Simulation summary

| formula | space group | functional | result |
|---|---|---|---|
| CaTh(AsO4)2 | I-4m2 | r²SCAN | highest vibration at Γ, without the longitudinal shift 887 cm⁻¹; strongest Raman line between 700 and 1400 cm⁻¹ 887 cm⁻¹; scattering efficiency of the strongest Raman line between 700 and 1400 cm⁻¹ 123.9 10⁻⁹ per cm and steradian; scattering efficiency of all the Raman lines between 700 and 1400 cm⁻¹, longitudinal ones aside 317.4 10⁻⁹ per cm and steradian; share of the strongest Raman line between 700 and 1400 cm⁻¹ in the spectrum's area 28 % |
| orthorhombic K2TeOF4 | Cmcm | r²SCAN | highest vibration at Γ, without the longitudinal shift 857 cm⁻¹ |
| orthorhombic AlTiSi | Cmcm | r²SCAN | highest vibration at Γ, without the longitudinal shift 403 cm⁻¹; lowest optical vibration 177 cm⁻¹; root-mean-square frequency of the vibrations 278 cm⁻¹ |
| Li6BaCu3 | P6/mmm | r²SCAN | highest vibration at Γ, without the longitudinal shift 374 cm⁻¹; lowest optical vibration 35 cm⁻¹; frequency of Ba in step with its own copies 42 cm⁻¹ |
| rhombohedral LaAlO3 | R-3c | r²SCAN+rVV10 | highest vibration at Γ, without the longitudinal shift 777 cm⁻¹; strongest Raman line between 120 and 400 cm⁻¹ 143 cm⁻¹; scattering efficiency of the strongest Raman line between 120 and 400 cm⁻¹ 126.7 10⁻⁹ per cm and steradian; scattering efficiency of all the Raman lines between 120 and 400 cm⁻¹, longitudinal ones aside 132.3 10⁻⁹ per cm and steradian; share of the strongest Raman line between 120 and 400 cm⁻¹ in the spectrum's area 93 % |
| AgBiSCl2 | Cmcm | r²SCAN+D4 | highest vibration at Γ, without the longitudinal shift 317 cm⁻¹; frequency of the strongest Raman line 286 cm⁻¹; share of the strongest Raman line in the spectrum's area 47 % |
| rhombohedral ordered Na0.5Li0.5ScO2 | R-3m | r²SCAN | highest vibration at Γ, without the longitudinal shift 640 cm⁻¹; strongest Raman line between 120 and 400 cm⁻¹ 393 cm⁻¹; scattering efficiency of the strongest Raman line between 120 and 400 cm⁻¹ 134.1 10⁻⁹ per cm and steradian; scattering efficiency of all the Raman lines between 120 and 400 cm⁻¹, longitudinal ones aside 136.3 10⁻⁹ per cm and steradian; share of the strongest Raman line between 120 and 400 cm⁻¹ in the spectrum's area 70 % |
| orthorhombic Y2Se3 | Cmcm | r²SCAN+D4 | highest vibration at Γ, without the longitudinal shift 222 cm⁻¹; frequency of the strongest Raman line 181 cm⁻¹; share of the strongest Raman line in the spectrum's area 42 % |
| hexagonal CaLi5 | P6/mmm | r²SCAN | highest vibration at Γ, without the longitudinal shift 375 cm⁻¹; lowest optical vibration -37 cm⁻¹ |
| tetragonal BaLi4 | I4/mmm | r²SCAN | highest vibration at Γ, without the longitudinal shift 297 cm⁻¹; lowest optical vibration 67 cm⁻¹; frequency of Ba in step with its own copies 59 cm⁻¹ |
| hexagonal Ga2Ir3Y | P6mm | r²SCAN | highest vibration at Γ, without the longitudinal shift 291 cm⁻¹; lowest optical vibration 56 cm⁻¹; frequency of Y in step with its own copies 100 cm⁻¹ |
| cubic AlBaKF6 | F-43m | r²SCAN | highest vibration at Γ, without the longitudinal shift 613 cm⁻¹; frequency of the strongest infrared line 613 cm⁻¹; share of the strongest infrared line in the strength of all 53 %; strength of the strongest infrared line 1096 km/mol per formula unit; strength per volume of all the infrared lines 16.06 km/mol per Å³ |